- Zr4AgZn (space group P4/mmm): DFT (r2SCAN) Ag-site V_zz -6.05 ×10²¹ V/m², EFG asymmetry parameter η at the Ag site 0.00, Zn-site V_zz -0.88 ×10²¹ V/m², EFG asymmetry parameter η at the Zn site 0.00, Zn quadrupolar coupling constant C_Q (absolute value) 2.59 MHz, max. NQR freq. (Zn) 0.778 MHz
- MgCeCl6 (space group #12): r2SCAN+rVV10 Ce-site V_zz 8.70 ×10²¹ V/m², EFG asymmetry parameter η at the Ce site 0.78, Mg-site V_zz 0.62 ×10²¹ V/m², EFG asymmetry parameter η at the Mg site 0.18, Mg quadrupolar coupling constant C_Q (absolute value) 2.97 MHz, max. NQR freq. (Mg) 0.886 MHz
- Mo5VCu6AgO24 (space group #1): r2SCAN+U Ag-site V_zz 16.4 ×10²¹ V/m², EFG asymmetry parameter η at the Ag site 0.08, V-site V_zz -2.21 ×10²¹ V/m², EFG asymmetry parameter η at the V site 0.46, V quadrupolar coupling constant C_Q (absolute value) 2.78 MHz, max. NQR freq. (V) 0.583 MHz
- Ga2Nb2Y (space group #139): DFT (r2SCAN) Y-site V_zz -1.46 ×10²¹ V/m², EFG asymmetry parameter η at the Y site 0.00, Nb-site V_zz -3.60 ×10²¹ V/m², EFG asymmetry parameter η at the Nb site 0.00, Nb quadrupolar coupling constant C_Q (absolute value) 27.9 MHz, max. NQR freq. (Nb) 4.64 MHz
- BiLa3PN (space group #11): r2SCAN+rVV10 Bi-site V_zz 26.4 ×10²¹ V/m², EFG asymmetry parameter η at the Bi site 0.37, Bi quadrupolar coupling constant C_Q (absolute value) 269 MHz, max. NQR freq. (Bi) 44.4 MHz, P-site V_zz 0.64 ×10²¹ V/m², EFG asymmetry parameter η at the P site 0.03
- Al2AuSc2 (space group #127): DFT (r2SCAN) Sc-site V_zz -3.12 ×10²¹ V/m², EFG asymmetry parameter η at the Sc site 0.18, Sc quadrupolar coupling constant C_Q (absolute value) 16.6 MHz, max. NQR freq. (Sc) 3.55 MHz, Al-site V_zz -1.54 ×10²¹ V/m², EFG asymmetry parameter η at the Al site 0.04
- Ca3(AsO4)2 (space group C2/m): DFT (r2SCAN) As-site V_zz 4.72 ×10²¹ V/m², EFG asymmetry parameter η at the As site 0.12, As quadrupolar coupling constant C_Q (absolute value) 35.5 MHz, max. NQR freq. (As) 17.8 MHz
- TiLiRbSe3 (space group #15): r2SCAN+rVV10 Rb-site V_zz 2.74 ×10²¹ V/m², EFG asymmetry parameter η at the Rb site 0.63, Rb quadrupolar coupling constant C_Q (absolute value) 8.84 MHz, max. NQR freq. (Rb) 4.71 MHz, Li-site V_zz -0.044 ×10²¹ V/m², EFG asymmetry parameter η at the Li site 0.88
- HgAg2SiSeS3 (space group #8): DFT (r2SCAN) Ag-site V_zz -6.03 ×10²¹ V/m², EFG asymmetry parameter η at the Ag site 0.86, Si-site V_zz 0.83 ×10²¹ V/m², Se-site V_zz -25.5 ×10²¹ V/m², EFG asymmetry parameter η at the Se site 0.72
- MnAg2SiS4 (space group #121): DFT (r2SCAN) Ag-site V_zz -5.85 ×10²¹ V/m², EFG asymmetry parameter η at the Ag site 0.00, Mn-site V_zz 5.04 ×10²¹ V/m², EFG asymmetry parameter η at the Mn site 0.00, Mn quadrupolar coupling constant C_Q (absolute value) 40.2 MHz, max. NQR freq. (Mn) 12.1 MHz
- Zr2Sc6N (space group #15): DFT (r2SCAN) Zr-site V_zz -1.70 ×10²¹ V/m², EFG asymmetry parameter η at the Zr site 0.96, Zr quadrupolar coupling constant C_Q (absolute value) 7.25 MHz, max. NQR freq. (Zr) 1.93 MHz, N-site V_zz -0.34 ×10²¹ V/m², EFG asymmetry parameter η at the N site 0.92
- Y2AtBr2 (space group C2/m): r2SCAN+rVV10 At-site V_zz 33.4 ×10²¹ V/m², EFG asymmetry parameter η at the At site 0.01